DFT results

Ir4Ga8B in I41/acd | DFT (r2SCAN) | energy above hull 0.0 meV/atom | cohesive energy 4.92 eV/atom | states at Fermi level 0.29 per eV per atom | unenhanced Sommerfeld coefficient 9.0 mJ/(mol K²) | density 11.57 g/cm³ | formation energy with spin-orbit coupling -0.487 eV/atom
Sr3InBi3 in Pnma | r2SCAN+rVV10 | energy above hull 0.0 meV/atom | cohesive energy 3.23 eV/atom | states at Fermi level 0.011 per eV per atom | unenhanced Sommerfeld coefficient 0.21 mJ/(mol K²) | density 6.59 g/cm³ | formation energy with spin-orbit coupling -0.919 eV/atom
Cs5V2Cl12 in P-1 | r2SCAN+U+rVV10 | energy above hull 108 meV/atom | states at Fermi level 0.33 per eV per atom | unenhanced Sommerfeld coefficient 14.8 mJ/(mol K²) | density 2.83 g/cm³
ordered Ba0.5Ca0.5ZnSn in P-3m1 | DFT (r2SCAN) | energy above hull 5 meV/atom | cohesive energy 2.87 eV/atom | states at Fermi level 0.10 per eV per atom | unenhanced Sommerfeld coefficient 0.69 mJ/(mol K²) | density 5.41 g/cm³ | formation energy with spin-orbit coupling -0.609 eV/atom
TaRh6Ir in P4/mmm | DFT (r2SCAN) | energy above hull 78 meV/atom | cohesive energy 6.23 eV/atom | states at Fermi level 1.03 per eV per atom | unenhanced Sommerfeld coefficient 19.44 mJ/(mol K²) | density 14.5 g/cm³ | formation energy with spin-orbit coupling -0.277 eV/atom
Sc2Ge3 in Immm | DFT (r2SCAN) | energy above hull 54 meV/atom | cohesive energy 4.60 eV/atom | states at Fermi level 0.45 per eV per atom | unenhanced Sommerfeld coefficient 5.30 mJ/(mol K²) | density 5.41 g/cm³
Pd8Pt2In in C2/m | DFT (r2SCAN) | energy above hull 5 meV/atom | cohesive energy 4.43 eV/atom | states at Fermi level 1.30 per eV per atom | unenhanced Sommerfeld coefficient 33.7 mJ/(mol K²) | density 13.37 g/cm³ | formation energy with spin-orbit coupling -0.204 eV/atom
YFe2BC in Cmcm | DFT (r2SCAN) | energy above hull 101 meV/atom | cohesive energy 5.72 eV/atom | states at Fermi level 0.29 per eV per atom | unenhanced Sommerfeld coefficient 3.45 mJ/(mol K²) | density 6.22 g/cm³
MgFe4B4 in P4_2/n | DFT (r2SCAN) | energy above hull 82 meV/atom | cohesive energy 5.17 eV/atom | states at Fermi level 0.19 per eV per atom | unenhanced Sommerfeld coefficient 4.14 mJ/(mol K²) | density 5.36 g/cm³
Pt3Ag7 in C2/m | DFT (r2SCAN) | energy above hull 44 meV/atom | cohesive energy 3.72 eV/atom | states at Fermi level 0.32 per eV per atom | unenhanced Sommerfeld coefficient 7.4 mJ/(mol K²) | density 13.47 g/cm³ | formation energy with spin-orbit coupling 0.011 eV/atom
Fe2RuSi in P4mm | DFT (r2SCAN) | energy above hull 87 meV/atom | cohesive energy 5.34 eV/atom | states at Fermi level 0.78 per eV per atom | unenhanced Sommerfeld coefficient 7.32 mJ/(mol K²) | density 8.37 g/cm³
TaPt5Zn4 in P4/mmm | DFT (r2SCAN) | energy above hull 8 meV/atom | cohesive energy 4.87 eV/atom | states at Fermi level 0.29 per eV per atom | unenhanced Sommerfeld coefficient 6.9 mJ/(mol K²) | density 16.16 g/cm³ | formation energy with spin-orbit coupling -0.621 eV/atom
Zr6FeAg2 in P-62m | DFT (r2SCAN) | energy above hull 101 meV/atom | cohesive energy 4.95 eV/atom | states at Fermi level 0.96 per eV per atom | unenhanced Sommerfeld coefficient 20.34 mJ/(mol K²) | density 7.41 g/cm³
Sc2WRu3 in P-3m1 | DFT (r2SCAN) | energy above hull 6 meV/atom | cohesive energy 6.30 eV/atom | states at Fermi level 0.22 per eV per atom | unenhanced Sommerfeld coefficient 3.06 mJ/(mol K²) | density 10.21 g/cm³ | formation energy with spin-orbit coupling -0.477 eV/atom
La2Ag2Ga3 in C2/m | DFT (r2SCAN) | energy above hull 132 meV/atom | cohesive energy 3.64 eV/atom | states at Fermi level 0.57 per eV per atom | unenhanced Sommerfeld coefficient 9.45 mJ/(mol K²) | density 7.46 g/cm³
HfCoIrZn in F-43m | DFT (r2SCAN) | energy above hull 85 meV/atom | cohesive energy 5.45 eV/atom | states at Fermi level 0.32 per eV per atom | unenhanced Sommerfeld coefficient 3.00 mJ/(mol K²) | density 13.99 g/cm³ | formation energy with spin-orbit coupling -0.533 eV/atom
HfNiIrPt in Pmmm | DFT (r2SCAN) | energy above hull 5 meV/atom | cohesive energy 6.80 eV/atom | states at Fermi level 0.38 per eV per atom | unenhanced Sommerfeld coefficient 3.56 mJ/(mol K²) | density 17.51 g/cm³ | formation energy with spin-orbit coupling -0.841 eV/atom
CaNi2P2 in I4/mmm | DFT (r2SCAN) | energy above hull 0.0 meV/atom | cohesive energy 4.56 eV/atom | states at Fermi level 0.41 per eV per atom | unenhanced Sommerfeld coefficient 4.75 mJ/(mol K²) | density 5.17 g/cm³
HfTi5C4 in C2/m | DFT (r2SCAN) | energy above hull 94 meV/atom | cohesive energy 6.84 eV/atom | states at Fermi level 0.57 per eV per atom | unenhanced Sommerfeld coefficient 13.4 mJ/(mol K²) | density 6.10 g/cm³ | formation energy with spin-orbit coupling -0.814 eV/atom
YCuAu in Cmcm | DFT (r2SCAN) | energy above hull 68 meV/atom | cohesive energy 4.39 eV/atom | states at Fermi level 0.44 per eV per atom | unenhanced Sommerfeld coefficient 3.09 mJ/(mol K²) | density 9.85 g/cm³ | formation energy with spin-orbit coupling -0.589 eV/atom
Zr2IrPdCu2Al2 in P-4m2 | DFT (r2SCAN) | energy above hull 76 meV/atom | cohesive energy 5.35 eV/atom | states at Fermi level 0.50 per eV per atom | unenhanced Sommerfeld coefficient 9.44 mJ/(mol K²) | density 8.76 g/cm³ | formation energy with spin-orbit coupling -0.652 eV/atom
CsRb2Ag2Cl7 in I4/mmm | r2SCAN+rVV10 | energy above hull 5 meV/atom | cohesive energy 3.03 eV/atom | states at Fermi level 0.18 per eV per atom | unenhanced Sommerfeld coefficient 5.2 mJ/(mol K²) | density 3.78 g/cm³
Au2SnSb in Pmmm | DFT (r2SCAN) | energy above hull 30 meV/atom | cohesive energy 3.22 eV/atom | states at Fermi level 0.44 per eV per atom | unenhanced Sommerfeld coefficient 4.12 mJ/(mol K²) | density 11.39 g/cm³ | formation energy with spin-orbit coupling -0.056 eV/atom
PuHI in P4/nmm | r2SCAN+rVV10 | energy above hull 3 meV/atom | cohesive energy 3.51 eV/atom | states at Fermi level 0.20 per eV per atom | unenhanced Sommerfeld coefficient 1.44 mJ/(mol K²) | density 9.22 g/cm³ | formation energy with spin-orbit coupling -0.913 eV/atom
TaAuZn2 in P4mm | DFT (r2SCAN) | energy above hull 86 meV/atom | cohesive energy 3.69 eV/atom | states at Fermi level 0.27 per eV per atom | unenhanced Sommerfeld coefficient 2.56 mJ/(mol K²) | density 13.54 g/cm³ | formation energy with spin-orbit coupling -0.115 eV/atom
Nd2AuP3 in Pnma | DFT (r2SCAN) (remark: 4f levels left out) | energy above hull 54 meV/atom | states at Fermi level 0.09 per eV per atom | unenhanced Sommerfeld coefficient 1.26 mJ/(mol K²) | density 7.28 g/cm³ | formation energy with spin-orbit coupling -1.188 eV/atom
Pt11In5 in P2/m | DFT (r2SCAN) | energy above hull 18 meV/atom | cohesive energy 5.13 eV/atom | states at Fermi level 0.44 per eV per atom | unenhanced Sommerfeld coefficient 16.6 mJ/(mol K²) | density 17.08 g/cm³ | formation energy with spin-orbit coupling -0.441 eV/atom
LaRh2Pt3 in Cmmm | DFT (r2SCAN) | energy above hull 8 meV/atom | cohesive energy 5.99 eV/atom | states at Fermi level 0.69 per eV per atom | unenhanced Sommerfeld coefficient 9.72 mJ/(mol K²) | density 14.21 g/cm³ | formation energy with spin-orbit coupling -0.662 eV/atom
Mg2Ga7 in P-31m | DFT (r2SCAN) | energy above hull 127 meV/atom | cohesive energy 2.57 eV/atom | states at Fermi level 0.32 per eV per atom | unenhanced Sommerfeld coefficient 6.84 mJ/(mol K²) | density 5.28 g/cm³
La7Rh4Ir in Cm | DFT (r2SCAN) | energy above hull 24 meV/atom | cohesive energy 5.41 eV/atom | states at Fermi level 0.60 per eV per atom | unenhanced Sommerfeld coefficient 17.0 mJ/(mol K²) | density 7.83 g/cm³ | formation energy with spin-orbit coupling -0.701 eV/atom
ordered Hf0.2Ti0.8Fe in P4/mmm | DFT (r2SCAN) | energy above hull 37 meV/atom | cohesive energy 5.03 eV/atom | states at Fermi level 0.18 per eV per atom | unenhanced Sommerfeld coefficient 0.88 mJ/(mol K²) | density 8.17 g/cm³ | formation energy with spin-orbit coupling -0.188 eV/atom
NbRuB in P-62m | DFT (r2SCAN) | energy above hull 51 meV/atom | cohesive energy 6.89 eV/atom | states at Fermi level 0.55 per eV per atom | unenhanced Sommerfeld coefficient 3.93 mJ/(mol K²) | density 9.26 g/cm³